First-principles data

Compound, Space group, Functional, Remark, B/G, Longitudinal elastic wave velocity (v_l) [km/s], Transverse wave speed c_T [km/s], Mean sound velocity v_m [km/s], Debye characteristic temperature [K], Minimum lattice thermal conductivity κ_min [W/(m K)]
double perovskite Ba₂CaIrO₆, -, r²SCAN, -, 1.81, 5.57, 3.14, 3.49, 425, 1.1
Ga₈PtSc₂, No. 123, r²SCAN, "metallic, and in good metals electrons carry most of the heat", 2.50, 4.38, 2.24, 2.51, 289, 0.74
NiP₂PdSr₂, No. 187, r²SCAN, "metallic, and in good metals electrons carry most of the heat", 2.07, 5.05, 2.74, 3.05, 329, 0.77
Ag₄Hf₃, No. 139, r²SCAN, "metallic, and in good metals electrons carry most of the heat", 2.37, 4.09, 2.12, 2.38, 266, 0.65
BaSr₂Zn₄, No. 71, r²SCAN, "metallic, and in good metals electrons carry most of the heat", 3.35, 2.92, 1.35, 1.52, 146, 0.32
BGa₂Ir₃Mg₃, No. 189, r²SCAN, "metallic, and in good metals electrons carry most of the heat", 2.20, 4.80, 2.55, 2.85, 353, 0.95
V2Ni9Sb, P4/mmm, r²SCAN, "metallic, and in good metals electrons carry most of the heat", 2.45, 5.99, 3.08, 3.45, 455, 1.3
Ge₇Y₄, No. 20, r²SCAN, "metallic, and in good metals electrons carry most of the heat", 1.76, 4.76, 2.71, 3.01, 323, 0.74
C₂CuNa, No. 123, r²SCAN, -, 2.02, 5.38, 2.94, 3.28, 379, 0.95
AsCaSc, No. 139, r²SCAN, "metallic, and in good metals electrons carry most of the heat", 1.46, 5.55, 3.32, 3.67, 380, 0.82
Ba₈SSb₅, No. 82, r²SCAN+rVV10, "metallic, and in good metals electrons carry most of the heat", 1.91, 3.12, 1.73, 1.93, 169, 0.32
Mo₂PtTa₃, No. 123, r²SCAN, "metallic, and in good metals electrons carry most of the heat", 2.98, 4.79, 2.31, 2.59, 302, 0.80
Cu₂Ga₃Mg₄, No. 12, r²SCAN, "metallic, and in good metals electrons carry most of the heat", 2.13, 4.74, 2.55, 2.84, 327, 0.81
ordered Hf₀.₂₅Zr₀.₇₅O₂, No. 2, r²SCAN, -, 2.04, 6.83, 3.72, 4.15, 543, 1.5
Br₃Mo, No. 193, r²SCAN+U+rVV10, -, 2.30, 2.19, 1.15, 1.29, 123, 0.26
VNiRuPt, Pmmm, r²SCAN, "metallic, and in good metals electrons carry most of the heat", 1.69, 5.61, 3.23, 3.58, 452, 1.2
As₂GaNa₃, No. 72, r²SCAN+rVV10, -, 1.92, 3.18, 1.76, 1.96, 204, 0.45
CaCu3Ni4O12, Im-3, r²SCAN+U, "metallic, and in good metals electrons carry most of the heat", 2.02, 7.33, 4.00, 4.46, 635, 1.9
GaO₃Sb, No. 148, r²SCAN+rVV10, -, 1.56, 3.94, 2.31, 2.57, 312, 0.80
CuLa₂Pt₄Zn₃, No. 115, r²SCAN, "metallic, and in good metals electrons carry most of the heat", 4.45, 3.72, 1.55, 1.75, 196, 0.53
AgMg₃Rh₂, No. 65, r²SCAN, "metallic, and in good metals electrons carry most of the heat", 1.84, 5.20, 2.92, 3.25, 388, 0.99
AsSbTe₃, No. 12, r²SCAN+rVV10, -, 1.45, 2.79, 1.67, 1.85, 174, 0.34
BiMgTeO6, P-31c, r²SCAN, "metallic, and in good metals electrons carry most of the heat", 1.78, 5.96, 3.38, 3.76, 484, 1.3
HfNb2Fe, Cmcm, r²SCAN, "metallic, and in good metals electrons carry most of the heat", 3.23, 4.64, 2.17, 2.44, 281, 0.75